Computed values

formula, symmetry, functional, remark, result, measured
monoclinic PbGa2NpCl8, P2/m, r²SCAN+rVV10, -, convex hull distance ΔE_hull 188 meV atom⁻¹; cohesive energy Ec 3.54 eV/atom; crystal density 3.92 g cm⁻³; heat of formation with spin-orbit effects included -1.458 eV/atom, -
monoclinic Ca2B2O5, P2_1/c, r²SCAN, -, convex hull distance ΔE_hull 0.0 meV atom⁻¹; cohesive energy Ec 6.48 eV/atom; crystal density 2.79 g cm⁻³, density 2.85 g/cm³
orthorhombic Sr3WN4, Pmn2_1, r²SCAN, -, convex hull distance ΔE_hull 49 meV atom⁻¹; cohesive energy Ec 5.20 eV/atom; crystal density 5.38 g cm⁻³; heat of formation with spin-orbit effects included -1.128 eV/atom, -
ordered inverse spinel MgIn2O4, P4_122, r²SCAN, -, convex hull distance ΔE_hull 27 meV atom⁻¹; cohesive energy Ec 4.70 eV/atom; crystal density 6.03 g cm⁻³, -
monoclinic C6H4Ag2N2O5, P2_1/c, r²SCAN+rVV10, -, convex hull distance ΔE_hull 235 meV atom⁻¹; cohesive energy Ec 4.98 eV/atom; crystal density 3.46 g cm⁻³, -
triclinic C7H14ClN10NdO6, P-1, r²SCAN+rVV10, 4f levels left out, convex hull distance ΔE_hull 209 meV atom⁻¹; crystal density 2.29 g cm⁻³, -
monoclinic Eu2YbNbO6, P2_1/c, r²SCAN, -, convex hull distance ΔE_hull 0.0 meV atom⁻¹; cohesive energy Ec 6.32 eV/atom; crystal density 8.07 g cm⁻³; heat of formation with spin-orbit effects included -3.344 eV/atom, -
MnF2·2H2O, C2/m, r²SCAN+U+rVV10, -, convex hull distance ΔE_hull 6 meV atom⁻¹; crystal density 2.70 g cm⁻³, -
monoclinic K2BaPuO4, P2/m, r²SCAN, -, convex hull distance ΔE_hull 30 meV atom⁻¹; cohesive energy Ec 4.87 eV/atom; crystal density 5.84 g cm⁻³; heat of formation with spin-orbit effects included -2.593 eV/atom, -
rhombohedral Cs2HI, R-3m, r²SCAN+rVV10, -, convex hull distance ΔE_hull 56 meV atom⁻¹; cohesive energy Ec 2.33 eV/atom; crystal density 3.81 g cm⁻³; heat of formation with spin-orbit effects included -0.989 eV/atom, -
triclinic Zr2ON2, P1, r²SCAN, -, convex hull distance ΔE_hull 0.0 meV atom⁻¹; cohesive energy Ec 7.16 eV/atom; crystal density 5.76 g cm⁻³, -
monoclinic NaScCl4, C2/c, r²SCAN+rVV10, -, convex hull distance ΔE_hull 27 meV atom⁻¹; cohesive energy Ec 4.13 eV/atom; crystal density 2.30 g cm⁻³, -
monoclinic Sn4TeS3, Pm, r²SCAN+rVV10, -, convex hull distance ΔE_hull 32 meV atom⁻¹; cohesive energy Ec 3.63 eV/atom; crystal density 5.42 g cm⁻³; heat of formation with spin-orbit effects included -0.420 eV/atom, -
orthorhombic CsH2AsO4, Fdd2, r²SCAN, -, convex hull distance ΔE_hull 0.0 meV atom⁻¹; cohesive energy Ec 3.92 eV/atom; crystal density 3.55 g cm⁻³, CsH2AsO4 (I-42d): density 3.53 g/cm³ (single crystal)
orthorhombic ZrTiO4, P2_12_12, r²SCAN, -, convex hull distance ΔE_hull 56 meV atom⁻¹; cohesive energy Ec 7.10 eV/atom; crystal density 4.95 g cm⁻³, "ZrTiO4 (orthorhombic, Pbcn): density 5.15 g/cm³ (theoretical density from unit cell)"
orthorhombic BaCeCuTeSe2, Cmcm, r²SCAN+rVV10, -, convex hull distance ΔE_hull 21 meV atom⁻¹; cohesive energy Ec 4.79 eV/atom; crystal density 5.81 g cm⁻³; heat of formation with spin-orbit effects included -1.688 eV/atom, -